Simulation summary

Compound, Symmetry, System, measured, Method, Remark, Result
Sr2Cu4GaSi3, P-4m2, -, -, DFT-r2SCAN, -, intraband plasma frequency 5.58 eV; √⟨v_F²⟩ 7.43 ×10⁵ m/s; λ × ρ0 12.0 ×10⁻¹⁶ Ω m²; lowest plasma frequency ωp 4.85 eV; ħω_p (max) 5.91 eV; product of resistivity and electron mean free path along the most favourable axis 10.6 ×10⁻¹⁶ Ω m²
Cu3AsSe4, I-42m, at 300 K, thermal conductivity 1.9 W/(m K) (300 K), DFT-r2SCAN, -, lattice thermal conductivity 4.2 W/(m·K); isotopically pure lattice thermal conductivity 4.2 W/(m·K); phonon thermal conductivity for a grain size of 100 nm 2.4 W/(m·K); lattice contribution to the thermal diffusivity 2.3 mm²/s; volumetric heat capacity at constant volume 1.85 MJ/(m³ K); heat-capacity-weighted anharmonic linewidth-to-frequency ratio in percent 3.0
Cs2SeCl6, Fm-3m, absolute temperature 300 K, -, r²SCAN+rVV10, -, cutoff frequency for 50% of the phonon heat transport in 100 nm grains 40 cm-1; cutoff frequency for 90% of the phonon heat transport in 100 nm grains 276 cm-1
SrPtTeO6, P312, absolute temperature 600 K, -, DFT-r2SCAN, -, cutoff frequency for 50% of the phonon heat transport in 100 nm grains 79 cm-1; cutoff frequency for 90% of the phonon heat transport in 100 nm grains 210 cm-1
SrAl2Br8, P2/c, -, -, r²SCAN+rVV10, -, energy above hull (E_hull) 0.0 meV/atom; cohesion energy 3.53 eV per atom; mass density 3.64 g/cm³
(201)-oriented Ti2BeSi2 surface, P4/mbm, -, -, DFT-r2SCAN, "on (201), O next to Ti, H to Si and Ti", "ΔE‡_diss(H2O*, r²SCAN) 0.58 eV; r2SCAN transition-state energy for H2O dissociation -0.387 eV"
Ba3SrGe2, Ibam, electrons, -, HSE06 + SOC, -, maximum power factor divided by relaxation time at 300 K 5.1 ×10¹⁰ W/(m K² s); maximum power factor divided by relaxation time at 600 K 18 ×10¹⁰ W/(m K² s); maximum power factor divided by relaxation time at 900 K 30 ×10¹⁰ W/(m K² s)
RbAgCo2Cl6, C2/c, -, -, r²SCAN+U+rVV10, -, net magnetic moment μ 0.00 μB/atom